Computed values

With r²SCAN+rVV10, we obtain for CsTaS3 (space group P21) a unit-cell volume of 277.5 Å³ and a number of formula units Z of 2.
Calculations on WMoRu$_{3}$Ag$_{3}$ intermetallic (space group Amm2) with DFT (LDA) yield a unit-cell volume of 234.9 Å³, a number of formula units Z of 2 and a volume per atom of 14.68 Å³.
With GAM, we obtain for the zinc cadmium antimonide ZnCdSb$_{4}$ (space group Pc) a unit-cell volume of 441.9 Å³, a number of formula units Z of 2 and a volume per atom of 36.82 Å³.
Calculations on Ag$_{4}$Cu$_{3}$ intermetallic (space group I4/mmm) with DFT (PBEsol) yield a unit-cell volume of 201.5 Å³ and a number of atoms in the cell of 14.
Calculations on the magnesium mercury zinc sulfide MgHg$_{2}$Zn$_{2}$S$_{5}$ (space group Imm2) with r²SCAN+SOC yield a unit-cell volume (20 atoms) of 450.4 Å³.
With DFT (PBEsol), we obtain for B2 VRu (space group Pm-3m) a unit-cell volume of 26.21 Å³ and a number of formula units Z of 1.
With rev-vdW-DF2, we obtain for NiAl intermetallic (space group P-3m1) a unit-cell volume (Z = 2) of 51.47 Å³ and a volume per atom of 12.87 Å³.
Calculations on the manganese iron silicide Mn$_{5}$Fe$_{5}$Si$_{6}$ (space group Amm2) with DFT (r2SCAN) yield a unit-cell volume (32 atoms) of 384.3 Å³.
With hybrid DFT (HSE06), we obtain for CuZnHgBS$_{4}$ (space group I-4) a unit-cell volume (Z = 2) of 288.1 Å³ and a volume per atom of 18.01 Å³.
Calculations on Ge$_{5}$SSe$_{3}$Te (space group R3m) with DFT (LDA) (remark: doubtful: it relaxed to a cell whose proportions differ from the given one's by over 8%) yield a unit-cell volume (hexagonal axes, 30 atoms) of 669.9 Å³.
With DFT (PBEsol), we obtain for CoAgCu (space group P3m1) (remark: not the ground state) a unit-cell volume (Z = 1) of 38.94 Å³ and a volume per atom of 12.98 Å³.
With PET-OMAD-S (machine-learned potential), we obtain for La$_{4}$AgAuGa$_{4}$ intermetallic (space group Cm) a unit-cell volume (Z = 2) of 477.2 Å³.
Calculations on C$_{4}$H$_{14}$N$_{2}$O$_{10}$S$_{2}$V (space group P-1) with r²SCAN+U+rVV10 yield a unit-cell volume (66 atoms) of 598.0 Å³.
Calculations on Mg$_{3}$Co$_{2}$Cu intermetallic (space group Cmmm) with vdW-DF-cx yield a unit-cell volume (Z = 2) of 169.1 Å³.
With DFT (PBE), we obtain for tetragonal WSi2 (space group I4/mmm) a unit-cell volume of 82.06 Å³ and a number of atoms in the cell of 6.
Calculations on the zirconium selenide Zr$_{4}$Se (space group P2/c) with DFT (r2SCAN) yield a unit-cell volume (10 atoms) of 236.5 Å³.
With PET-MAD-S 1.6+D3(BJ) (machine-learned potential), we obtain for AlBNP (space group P-6m2) a unit-cell volume of 59.08 Å³, a number of atoms in the cell of 4 and a volume per atom of 14.77 Å³.
With SevenNet-l3i5 (machine-learned potential), we obtain for Cs2PtC2 (space group P-3m1) a unit-cell volume of 151.0 Å³ and a number of formula units Z of 1.
With DFT (r2SCAN), we obtain for KTi12Sn2Bi4Sb8 (space group P6/mmm, No. 191) a unit-cell volume of 663.7 Å³ and a number of formula units Z of 1.
Calculations on La$_{2}$Ni$_{2}$Ga intermetallic (space group Cmmm) with PET-OMat-S (machine-learned potential) yield a unit-cell volume of 216.8 Å³ and a number of atoms in the cell of 10.
Calculations on Rb$_{2}$Zn$_{2}$OSe$_{2}$ (space group C2/m) with DFT (LDA) yield a unit-cell volume of 314.8 Å³, a number of atoms in the cell of 14 and a volume per atom of 22.48 Å³.
Calculations on Ba2HfOS3 (space group Immm) with SevenNet-0+D3(BJ) (machine-learned potential) yield a unit-cell volume (Z = 2) of 332.5 Å³.
Calculations on TiCoPtCu intermetallic (space group Pmmm) with EAM (force field) (remark: doubtful: it relaxed to a cell whose proportions differ from the given one's by over 8%) yield a unit-cell volume (4 atoms) of 53.70 Å³.
With DFT (r2SCAN), we obtain for GdRhZn$_{2}$ intermetallic (space group I4/mmm) a unit-cell volume (8 atoms) of 137.4 Å³ and a volume per atom of 17.18 Å³.
Calculations on C6H12Cl2HgN4O3 (space group P-1) with r²SCAN+rVV10 yield a unit-cell volume of 575.7 Å³ and a number of atoms in the cell of 56.
Calculations on the sodium titanium oxide Na$_{2}$Ti$_{6}$O$_{13}$ (space group C2/m) with rVV10 yield a unit-cell volume (Z = 2) of 525.8 Å³.
With DFT (PBEsol), we obtain for W$_{3}$Pt intermetallic (space group Pm-3n) a unit-cell volume of 124.0 Å³ and a number of formula units Z of 2.
Calculations on low cristobalite (SiO$_{2}$) with DFT (PBEsol) yield a unit-cell volume of 179.5 Å³ and a number of formula units Z of 4.
Calculations on the tin silicide SnSi$_{3}$ (space group P-4m2) with DFT (r2SCAN) yield a unit-cell volume of 93.52 Å³ and a number of formula units Z of 1.
Calculations on PtCu$_{6}$ intermetallic (space group I4/mmm) with DFT (PBEsol) yield a unit-cell volume (Z = 2) of 166.9 Å³.
With SG4, we obtain for Nb$_{5}$Ag intermetallic (space group Cmmm) a unit-cell volume of 208.1 Å³ and a number of formula units Z of 2.
With DFT (r2SCAN), we obtain for the scandium titanium germanide Sc$_{4}$TiGe$_{3}$ (space group P-31m) a unit-cell volume (Z = 2) of 308.3 Å³.